* melt-quenched amorphous Bi0.63Te0.37O1.69: r2SCAN+rVV10 (remark: a learned potential made the glass) mass density (ρ) 7.386 g/cm^3, modulus of elasticity 40.140 GPa, ⟨CN_cation⟩ 4.873, average nearest-neighbor bond length 2.213 Å, per-atom formation energy -1.249 eV per atom
* TlFeO3 (space group Pnma): r2SCAN+U calculated density 8.94 g/cm^3, signed distance to the hull of all other phases (positive above) 30 meV per atom
* Zr3Fe3GaGe2 (space group P-62m): DFT-r2SCAN calculated density 7.40 g/cm^3
* Ag5MgBeAl5Te12 (space group P1): HSEsol calculated density 5.29 g/cm^3, signed distance to the hull of all other phases (positive above) 12 meV per atom